Ir4 Mg3 Zr1 (P4/mmm, No. 123) by DFT-r2SCAN => resistivity ρ at 300 K 4.5 uOhm cm